1. YMgPd$_{5}$As$_{2}$ (P4/mmm, tetragonal): r²SCAN maximum ρλ over the transport axes 28.0 ×10⁻¹⁶ Ω m²
2. K2NdErSe4 (P2/m): r2SCAN+rVV10 electron DOS mass m$_{de}$ 0.99 m_0, conduction band effective density of states N$_{c}$ at 300 K 2.5e+19 per cm³, ΔE to next CB 0.04 eV, hole mass 0.72 m_0, hole density-of-states effective mass 1.3 m_0, effective valence band density of states (300 K) 3.9e+19 per cm³
3. LaAuZn$_{2}$In (I-4m2, tetragonal): r²SCAN d$_{NN}$(Zn–Zn) 2.44 angstrom, shortest Au–Zn distance 2.69 angstrom, shortest Zn–In distance 2.69 angstrom, shortest La–Zn distance 3.34 angstrom
4. SrPbMo$_{2}$O$_{8}$ (I-4, tetragonal): HSE06 calculated electronic band gap 4.16 eV
5. La$_{2}$Mg$_{4}$IrPd (Amm2, orthorhombic): r²SCAN plasma frequency ω$_{p}$ 3.05 eV, Fermi velocity v$_{F}$ (rms) 3.73 ×10⁵ m/s, interconnect figure of merit ρλ 21.3 ×10⁻¹⁶ Ω m², smallest intraband plasma frequency 2.21 eV, highest plasma frequency ω$_{p}$ in any direction 3.71 eV, ρλ along the most favorable axis 15.4 ×10⁻¹⁶ Ω m²
6. Cs$_{4}$(HSeO$_{4}$)(HSO$_{4}$)$_{3}$ (P1, triclinic): r2SCAN shifted to the HSE06 gap real part of the refractive index at 589 nm with the electric field 55° off the a axis 1.54, refractive index at 589 nm for light polarized nearly perpendicular to the ab plane 1.56, real part of the refractive index at 589 nm with the electric field 35° off the a axis 1.58
7. C$_{4}$H$_{4}$Li$_{2}$O$_{6}$ (Cc, monoclinic): r2SCAN+rVV10 shifted to the HSE06 gap refractive index at 589 nm at 18° to the c axis 1.51, refractive index along the b axis at 589 nm 1.63, real part of the refractive index at 589 nm with the electric field 22° off the a axis 1.64
8. NaScIn2F6 (R3m): r²SCAN distance to the convex hull 60 meV per atom, cohesive energy (E$_{coh}$) 4.53 eV per atom, crystal density 4.24 g/cc
9. monoclinic Na2US3 (C2/m): r²SCAN enthalpy of formation -1.72 eV per atom
10. Ag$_{2}$BeSiSe$_{4}$ (I-4, tetragonal), hole transport: HSE06 with spin–orbit coupling Seebeck coefficient S at T = 300 K and doping concentration 1e+18 cm⁻³ 544 uV/K, Seebeck coefficient S at T = 300 K and doping concentration 1e+19 cm⁻³ 357 uV/K, Seebeck coefficient S at T = 300 K and doping concentration 1e+20 cm⁻³ 220 uV/K, Seebeck coefficient S at T = 300 K and doping concentration 1e+21 cm⁻³ 102 uV/K
11. DyH$_{2}$(111) deposited on ZnSe$_{2}$(100): r2SCAN+rVV10 shortest interatomic distance across the interface 2.68 angstrom, interface dipole -1.47 eV
12. MnPuO$_{4}$ (Cmmm, orthorhombic): r2SCAN+U shortest Mn–O distance 1.90 angstrom, shortest Pu–O distance 1.99 angstrom
13. Sr$_{2}$CoCuP$_{2}$ (P-6m2, hexagonal): r²SCAN electric field gradient V$_{zz}$ at Sr -3.72 ×10²¹ V/m², electric field gradient asymmetry η at the strontium nucleus 0.42, magnitude of the Sr quadrupole coupling constant 27.5 MHz, position of the highest-frequency peak in the strontium NQR spectrum 4.51 MHz, electric field gradient V$_{zz}$ at Co -9.01 ×10²¹ V/m², electric field gradient asymmetry η at the cobalt nucleus 0.94
14. C11H10Br2N4 (C2/c): r2SCAN+rVV10 ΔE(VB1–VB2) 0.00 eV
15. β-Na$_{2}$S$_{2}$, n-type conduction: r2SCAN with spin–orbit coupling Seebeck coefficient S at T = 300 K and doping concentration 1e+18 cm⁻³ -422 uV/K, Seebeck coefficient S at T = 300 K and doping concentration 1e+19 cm⁻³ -230 uV/K, Seebeck coefficient S at T = 300 K and doping concentration 1e+20 cm⁻³ -79 uV/K
16. Y5AlGe5 (Cmcm): r²SCAN Ge 4p orbital occupancy per atom 3.0, occupied Ge 4p band center relative to the Fermi level -2.77 eV